Calculated properties

Crystal; Space group; Method; Result
orthorhombic CaHfSe₃; Amm2; DFT-HSE06; volume of the conventional unit cell (10 atoms) 283.8 Å³
orthorhombic RuAs₄; C222₁; HSE12s+SOC; cell volume (20 atoms) 370.8 Å³
tetragonal Cr₂In; I4/mmm; DFT-r2SCAN; "conventional cell volume (Z = 2) 85.99 Å³; volume per atom 14.33 Å³"
triclinic Ac₄Ni₃FeO₁₂; P1̄; r²SCAN+U; "conventional cell volume 241.6 Å³; number of formula units Z 1"
La2Si; I4/mcm; DFT-PBE; "unit-cell volume 359.5 Å³; number of formula units Z 4; volume per atom 29.96 Å³"
NbNi5; P-1; DFT-PBEsol; "unit cell volume 68.25 Å³; number of atoms in the cell 6"
trigonal KPtO₆I; P312; DFT-r2SCAN; unit cell volume (9 atoms) 140.1 Å³
AlZrNi2In; Cmmm; DFT (LDA); "volume of the conventional unit cell (20 atoms) 306.1 Å³; volume per atom 15.31 Å³"